With HSE06, we obtain for Nb_{Te} in Cu10Te4S13 (Cm, no. 8) (position 2a, x/a = 0.7, y/b = 0, z/c = 0.47) (remark: further charges may be stable) an ε(1+/0) − Ev of 1.18 eV and an Ec − ε(1+/0) of 0.07 eV. With HSE06, we obtain for O on As's site in MgSiAsP (I212121) an ε(1+/0) − Ev of 1.03 eV, an Ec − ε(1+/0) of 0.87 eV, an ε(0/1-) − Ev of 1.26 eV and an Ec − ε(0/1-) of 0.63 eV. With HSE06, we obtain for Al_{Mg} in MgZnO2 (Pmc21, no. 26) (remark: further charges may be stable) an ε(1+/0) − Ev of 3.77 eV and an Ec − ε(1+/0) of 0.08 eV. Calculations on Er_{Hg} in Cu2HgSnSeS3 (Cm, no. 8) with HSE06 (remark: 4f levels left out) yield an ε(1+/0) − Ev of 0.62 eV and an Ec − ε(1+/0) of 0.00 eV.